First-principles data

crystal; space group; case; method; median free path of the heat carriers [nm]; median heat-carrier speed [km s⁻¹]; median phonon lifetime (heat-carrying modes) [ps]
AlGaTe4Zn; I-4; evaluated at temperature T = 600 K; r2SCAN+rVV10; 46; 1.8; 22
L12 FePt3; -; evaluated at temperature T = 300 K; DFT-r2SCAN; 14; 1.9; 6.2
inverse trirutile Cr2O6Te; -; evaluated at temperature T = 300 K; r2SCAN+U; 130; 4.2; 26
CoO6U2; P321; evaluated at temperature T = 300 K; r2SCAN+U; 54; 2.3; 20
D019 Co3Mo; -; evaluated at temperature T = 600 K; DFT-r2SCAN; 11; 2.3; 5.6
Sr2MnO4; I4/mmm; at 300 K; r2SCAN+U; 45; 3.6; 12
AgZn2InTe4; I-42m; at 300 K; r2SCAN+rVV10; 95; 1.6; 61
RbBS3; P21/c; at 300 K; DFT-r2SCAN; 4.8; 1.8; 2.8